Simulation summary

1. SrAuZn₂Si (Imm2): r2SCAN meta-GGA electrons per atom (filled shells, Au 5d) 9.7, band centre from the Fermi level (filled shells, Au 5d) -5.05 eV, electrons per atom (filled shells, Zn 3d) 10, band centre from the Fermi level (filled shells, Zn 3d) -7.50 eV, electrons per atom (filled shells, Si 3p) 3.9, band centre from the Fermi level (filled shells, Si 3p) -2.85 eV
2. Ba2CoSi2O7 (C2/c): r2SCAN+U and HSE06 strongest infrared line 895 cm-1, strongest infrared line's intensity 1492 km/mol, total infrared intensity 7332 km/mol, highest polar longitudinal frequency 1048 cm-1
3. Zr₄CoC₂ (Cmcm): r2SCAN meta-GGA states at the Fermi level 0.41 per eV per atom
4. Li₂TiTaIr₂Ga₂ (P4̄m2): r2SCAN meta-GGA absorption of a small sphere in water (400 to 700 nm) 7.4 μm²/μm³, absorption of a small sphere in water (700 to 1350 nm) 0.97 μm²/μm³